At the SevenNet-0 (machine-learned potential) level, YScV2O8 (space group I-4) shows a volume of the unit cell (Z = 2) of 276.7 Å³.

According to r2SCAN+rVV10, BaTe (barium telluride) (space group Immm) has a volume of the unit cell (12 atoms) of 470.8 Å³ and a volume per atom of 39.23 Å³.

According to SevenNet-l3i5 (machine-learned potential), rubidium silver chloride (RbAgCl3) (space group C2/c) (remark: doubtful: it relaxed to a cell whose proportions differ from the given one's by over 8%) has a volume of the unit cell of 690.8 Å³, a number of formula units Z of 4 and a volume per atom of 34.54 Å³.

At the MACE-MPA-0 (machine-learned potential) level, magnesium zinc tin oxide (MgZnSn4O10) (space group Amm2) shows a volume of the unit cell of 431.1 Å³ and a number of atoms in the cell of 32.

At the DFT-PBEsol level, MgTaRh2 (space group P4/mmm) shows a volume of the unit cell (Z = 1) of 61.40 Å³.

According to r2SCAN+rVV10, thallium molybdenum selenide (TlMo3Se3) (space group P6_3/m) has a volume of the unit cell (Z = 2) of 313.3 Å³ and a volume per atom of 22.38 Å³.

According to DFT-PBE, paraelectric LiNbO3 (space group R-3c) has a volume of the unit cell (hexagonal axes) of 325.7 Å³, a number of formula units Z of 6 and a volume per atom of 10.86 Å³.

At the DFT-r2SCAN level, Cs2PtF6 (cesium hexafluoroplatinate(IV)) (space group Fm-3m) shows a volume of the unit cell of 733.7 Å³ and a number of atoms in the cell of 36.

According to MACE-MPA-0 (machine-learned potential), ε-bismuth(III) oxide (remark: doubtful: it relaxed to a cell whose proportions differ from the given one's by over 8%) has a volume of the unit cell (Z = 4) of 414.6 Å³.

According to SCAN+rVV10, LiO (space group P42/mmc) has a volume of the unit cell (4 atoms) of 40.82 Å³.

At the DFT-r2SCAN level, the Ca-Mg-In compound CaMgIn2 (space group Fm-3m) shows a volume of the unit cell (16 atoms) of 403.7 Å³.

According to PET-OMat-S+D3(BJ) (machine-learned potential), lithium gold sulfide (LiAuS) (space group Fddd) has a volume of the unit cell of 866.0 Å³ and a number of atoms in the cell of 48.

According to HSEsol, calcium scandium oxide (Ca2Sc6O) (space group Fm-3m) has a volume of the unit cell of 870.1 Å³ and a number of atoms in the cell of 36.

At the PET-OMAD-S+D3(BJ) (machine-learned potential) level, γ-copper(I) chloride shows a volume of the unit cell of 142.9 Å³ and a number of atoms in the cell of 8.

At the DFT-r2SCAN level, the Mg-Zn-Al compound Mg6ZnAl (space group Amm2) shows a volume of the unit cell (48 atoms) of 965.3 Å³.

At the DFT (LDA) level, InYAgNaI6 (space group R3) shows a volume of the unit cell (hexagonal axes, 30 atoms) of 1076 Å³.